First-principles data

Within HSEsol+SOC, Sr₃GeO (Imma) is found to have a volume of the conventional unit cell of 498.1 Å³ and a number of atoms in the cell of 20.
Zr₂Pd₉Sb (P4/mmm) was studied in DFT-r2SCAN, where its volume of the conventional unit cell equals 193.0 Å³ and its number of formula units Z equals 1.
Within PET-OMat-S (machine-learned potential), HfZr₂N (Cmc2₁) is found to have a volume of the conventional unit cell of 287.0 Å³, a number of formula units Z of 4 and a volume per atom of 17.94 Å³.
NiZnSb2 (P-3m1) was studied in DFT-r2SCAN, where its unit cell volume equals 78.68 Å³ and its number of atoms in the cell equals 4.
Within DFT-r2SCAN, KBaHgAs (F4̄3m) is found to have a conventional cell volume (Z = 4) of 514.4 Å³.
Within PET-OMat-S (machine-learned potential), ScGa₂N₃ (P3m1) is found to have a unit cell volume of 152.7 Å³ and a number of formula units Z of 2.
Within DFT-r2SCAN, Li₂NiSi₃ (P6₃/mmc) is found to have a unit-cell volume of 158.6 Å³, a number of formula units Z of 2 and a volume per atom of 13.22 Å³.
trifluorosilane (SiHF₃) (Cmc2₁) was studied in rVV10, where its unit-cell volume equals 282.5 Å³ and its number of atoms in the cell equals 20.
NbRh₃In₂ (P4/mmm) was studied in SevenNet-0 (machine-learned potential) (remark: doubtful: it relaxed to a cell whose proportions differ from the given one's by over 8%), where its conventional cell volume equals 101.4 Å³ and its number of formula units Z equals 1.
Within DFT-PBEsol, Zr₂NbPd (P4/mmm) is found to have a cell volume V of 74.84 Å³, a number of formula units Z of 1 and a volume per atom of 18.71 Å³.
Al4NP2As (Pm) was studied in PET-OMAD-S (machine-learned potential), where its unit cell volume (Z = 1) equals 143.4 Å³ and its volume per atom equals 17.93 Å³.
Au2InBi (Pmmm) was studied in DFT (LDA), where its unit cell volume (Z = 1) equals 92.10 Å³.
Al4O5F2 (Amm2) was studied in DFT-PBE, where its unit cell volume (Z = 2) equals 233.2 Å³.
double perovskite Sr₂HoSbO₆ was studied in DFT-r2SCAN, where its cell volume V equals 279.2 Å³ and its number of formula units Z equals 2.
Within HSE03, Al3GaPAsSb2 (Amm2) is found to have a unit-cell volume of 405.7 Å³ and a number of formula units Z of 2.
Within DFT-r2SCAN, PoGa2S4 (I4/m) is found to have a cell volume of 348.3 Å³, a number of formula units Z of 2 and a volume per atom of 24.88 Å³.
CsMgP (P4/nmm) was studied in HSEsol, where its conventional cell volume (Z = 2) equals 168.6 Å³.
Within DFT-PBE, beryllium oxide (BeO) (Fm3̄m) is found to have a unit-cell volume (Z = 4) of 48.48 Å³.
TaNi₆Ge₃Si₃ (P6̄m2) was studied in DFT-PBEsol, where its volume of the conventional unit cell equals 159.7 Å³ and its number of atoms in the cell equals 13.
Within DFT-r2SCAN, Pd5CdSe (P4/mmm) is found to have a volume of the unit cell of 114.8 Å³ and a number of formula units Z of 1.
lithium bismuthate (LiBiO₃) (P2₁/c) was studied in DFT-PBEsol, where its volume of the conventional unit cell equals 544.8 Å³ and its number of formula units Z equals 8.
Within SevenNet-l3i5 (machine-learned potential), RuPtNiAl3 (P4mm) is found to have a conventional cell volume (6 atoms) of 81.04 Å³.
Within DFT-PBEsol, CSi₁₁ (Pmm2) is found to have a unit cell volume (Z = 1) of 217.5 Å³ and a volume per atom of 18.13 Å³.
Within DFT-r2SCAN, bcc cobalt is found to have a volume of the unit cell (2 atoms) of 21.94 Å³.
Within DFT-r2SCAN, Ag₂MgGeTe₄ (I4̄2m) is found to have a unit cell volume (Z = 2) of 511.8 Å³.
Within DFT-r2SCAN, BaInGa₃ (I4̄m2) is found to have a unit-cell volume of 242.0 Å³, a number of atoms in the cell of 10 and a volume per atom of 24.20 Å³.
GeC₃O₈ (C2) was studied in DFT-PBEsol, where its volume of the unit cell (24 atoms) equals 212.3 Å³ and its volume per atom equals 8.846 Å³.
BaFe₂ZrO₆ (P4/mmm) was studied in PET-OMat-S (machine-learned potential), where its unit-cell volume equals 120.8 Å³ and its number of atoms in the cell equals 10.
Within SevenNet-l3i5 (machine-learned potential), bismuth sulfide (Bi₂S₃) (P4̄2₁c) is found to have a conventional cell volume of 621.7 Å³ and a number of atoms in the cell of 20.
Mg₂TeSe (Pna2₁) was studied in DFT-HSE06, where its unit cell volume equals 478.1 Å³ and its number of formula units Z equals 4.
Within DFT-r2SCAN, calcium selenate (CaSeO₄) (Cmcm) is found to have a volume of the unit cell (24 atoms) of 363.8 Å³ and a volume per atom of 15.16 Å³.
Within DFT-PBE, Rb₃LaBr₆ (R3̄c) is found to have a unit cell volume (hexagonal axes) of 2674 Å³ and a number of atoms in the cell of 60.